{"formula": "ZrTaSnTe6", "sg": "P3m1", "xc": "rVV10", "volume of the unit cell (Z = 1) [Å³]": 280.0}
{"formula": "cesium indium sulfide (CsInS₂)", "sg": "#15", "xc": "MACE-MPA-0 (machine-learned potential)", "conventional cell volume [Å³]": 602.1, "number of atoms in the cell": 16}
{"formula": "sodium tetrachloroiodate", "sg": "#124", "xc": "r2SCAN", "conventional cell volume [Å³]": 351.8, "number of formula units Z": 2, "volume per atom [Å³]": 29.32}
{"formula": "S₂O₆I₄Cl₄", "sg": "#2", "xc": "r²SCAN+D4", "volume of the conventional unit cell (16 atoms) [Å³]": 424.3, "volume per atom [Å³]": 26.52}
{"formula": "Hg2Zn2SSe3", "sg": "R3m", "xc": "r2SCAN", "unit cell volume (hexagonal axes) [Å³]": 602.9, "number of atoms in the cell": 24}
{"formula": "diiron nitride", "sg": "#58", "xc": "PBE", "conventional cell volume [Å³]": 56.58, "number of atoms in the cell": 6}
{"formula": "W₂Mo₂SeTe₇", "sg": "#156", "xc": "rev-vdW-DF2", "unit cell volume [Å³]": 297.1, "number of formula units Z": 1}
{"formula": "PdNiSn₂ intermetallic", "sg": "#31", "xc": "PBEsol", "unit cell volume (8 atoms) [Å³]": 141.8}
{"formula": "Ba4Se3", "sg": "R-3m", "xc": "rev-vdW-DF2", "volume of the unit cell (hexagonal axes) [Å³]": 884.5, "number of formula units Z": 3}
{"formula": "hafnium vanadium oxide (HfVO₄)", "sg": "#31", "xc": "PET-OMat-S (machine-learned potential)", "volume of the conventional unit cell [Å³]": 155.4, "number of atoms in the cell": 12}
{"formula": "YCoAl2", "sg": "Cmcm", "xc": "PET-OMat-S (machine-learned potential)", "conventional cell volume [Å³]": 283.6, "number of atoms in the cell": 16}
{"formula": "Y₂C₃N₆", "sg": "#12", "xc": "PBEsol", "unit-cell volume [Å³]": 272.6, "number of formula units Z": 2}